Computed values

Within r2SCAN, Ag2InTaO5 in P4mm is found to have a cell volume of 130.0 Å³, a number of formula units Z of 1 and a volume per atom of 14.44 Å³.

Within PBE, TaAs in P63mc is found to have a cell volume (Z = 2) of 81.85 Å³ and a volume per atom of 20.46 Å³.